DFT (r2SCAN) gives HoTaN2 (space group P63/mmc) (remark: 4f moments left out) a net magnetic moment of 0.00 μB/formula unit.
hybrid DFT (HSE06) predicts that ErCuW2O8 (space group P-1) (remark: 4f moments left out) has a total spin moment of 0.00 μB per formula unit.
DFT (r2SCAN) gives α-Fe6Ga5 a magnetic moment of 14.85 μB/formula unit.
r2SCAN+rVV10 predicts that AgScSe2 (space group P3m1) has a net magnetic moment per f.u. of 0.00 μB.